Crystal & Space group & Method & Result \\
\hline
InGaP₂ & #156 & PBEsol & volume of the unit cell 272.2 Å³; number of formula units Z 3 \\
TiVZn₄ & #123 & HSE06 & volume of the unit cell (Z = 1) 86.33 Å³ \\
CsClO₄ & #82 & r2SCAN & volume of the unit cell 229.3 Å³; number of formula units Z 2 \\
Sc2BiSe & R-3m & r2SCAN & volume of the unit cell (hexagonal axes) 283.6 Å³; number of atoms in the cell 12; volume per atom 23.63 Å³ \\
Mg₂Ta₂O₇ & #12 & optB86b-vdW+U & volume of the unit cell (Z = 2) 300.3 Å³; volume per atom 13.65 Å³ \\
Tb5Ag2Bi & I4/mcm & r2SCAN & volume of the unit cell (Z = 4) 875.8 Å³ \\
Ga₃₂As₈P₂₃N & #111 & r2SCANh & volume of the unit cell (Z = 1) 1305 Å³ \\
HfZr3S8 & Pmm2 & PBE & volume of the unit cell 249.1 Å³; number of formula units Z 1 \\
GaBrCl₂ & #12 & rev-vdW-DF2 & volume of the unit cell 489.9 Å³; number of atoms in the cell 16 \\
BaSrTi2O6 & Fm-3m & SevenNet-0 (machine-learned potential) & volume of the unit cell (40 atoms) 508.5 Å³ \\
Bi₂O₃ & #19 & r2SCAN & volume of the unit cell (Z = 4) 315.8 Å³ \\
KVO3 & Pbcm & r2SCAN+D4 & volume of the unit cell 308.4 Å³; number of atoms in the cell 20 \\
CoPd6Pt & C2/m & r2SCAN & volume of the unit cell 234.1 Å³; number of atoms in the cell 16 \\
W₄Nb₃ & #12 & PBEsol & volume of the unit cell 228.5 Å³; number of formula units Z 2; volume per atom 16.32 Å³ \\
MgPb₃S₄ & #221 & LAK & volume of the unit cell (8 atoms) 210.4 Å³ \\
MgRh₄Al₃ & #65 & PBEsol & volume of the unit cell 214.6 Å³; number of atoms in the cell 16 \\
LiAgCrO₄ & #82 & WC & volume of the unit cell (Z = 2) 201.8 Å³ \\
NbRh₂ & #227 & SCAN & volume of the unit cell 365.5 Å³; number of formula units Z 8 \\
ZrHf₃C₄ & #47 & OFR2 & volume of the unit cell (8 atoms) 99.82 Å³; volume per atom 12.48 Å³ \\
Pd2CuAgBr12 & C2/m & rev-vdW-DF2 & volume of the unit cell (Z = 2) 882.3 Å³ \\
Hf₂NiZnN & #129 & MACE-MPA-0 (machine-learned potential) & volume of the unit cell (10 atoms) 139.2 Å³ \\
ZnIn₂ & #140 & PET-MAD-S 1.6 (machine-learned potential) & volume of the unit cell 262.3 Å³; number of atoms in the cell 12; volume per atom 21.86 Å³ \\
MnTi4Se8 & F-43m & r2SCAN & volume of the unit cell (52 atoms) 1182 Å³ \\
NaCl-type MgTe & - & LDA & volume of the unit cell (8 atoms) 199.7 Å³; volume per atom 24.96 Å³ \\